First-principles data

1. CaPd3Si2 (Imma): r2SCAN volume of the conventional unit cell 401.8 Å³, number of formula units Z 4
2. InPTe4 (P-42c): r2SCAN+rVV10 volume of the conventional unit cell (Z = 2) 445.1 Å³, volume per atom 37.09 Å³
3. B1 ScAs: r2SCAN volume of the conventional unit cell (Z = 4) 164.1 Å³, volume per atom 20.51 Å³
4. Hf2TiO6 (P21/c): r2SCAN volume of the conventional unit cell (36 atoms) 396.7 Å³, volume per atom 11.02 Å³
5. PdTi4Te8 (P-3m1): r2SCAN volume of the conventional unit cell 348.1 Å³, number of atoms in the cell 13
6. NbTa2 (P-3m1): MACE-MPA-0 (machine-learned potential) volume of the conventional unit cell 56.50 Å³, number of formula units Z 1
7. Ba3Pd3Zn3CdSi2 (Cm): r2SCAN volume of the conventional unit cell (24 atoms) 590.3 Å³, volume per atom 24.60 Å³
8. RbNa2Cu3P2 (R-3m): PBEsol+D3 volume of the conventional unit cell (hexagonal axes) 456.9 Å³, number of formula units Z 3, volume per atom 19.04 Å³
9. CrCo (R-3m): r2SCAN volume of the conventional unit cell (hexagonal axes) 63.55 Å³, number of atoms in the cell 6
10. Zn4STe3 (P3m1): PBEsol+U volume of the conventional unit cell 203.0 Å³, number of formula units Z 1, volume per atom 25.37 Å³
11. hexagonal K3Bi (P63/mmc): PBE volume of the conventional unit cell (8 atoms) 373.4 Å³
12. Zr2Nb3C2N3 (R3m): vdW-DF2 volume of the conventional unit cell (hexagonal axes) 372.7 Å³, number of atoms in the cell 30, volume per atom 12.42 Å³
13. α-PbF2 (Pnma): CHGNet 0.3.0 (machine-learned potential) volume of the conventional unit cell 202.7 Å³, number of formula units Z 4, volume per atom 16.89 Å³
14. TiNi2Al9 (P-1): MEAM (force field) volume of the conventional unit cell (Z = 1) 179.2 Å³
15. SnGeSi (Cm): GFN1-xTB (tight binding) volume of the conventional unit cell (Z = 8) 618.6 Å³, volume per atom 25.78 Å³
16. MoPd3Ni (C2/c): r2SCAN volume of the conventional unit cell 281.3 Å³, number of atoms in the cell 20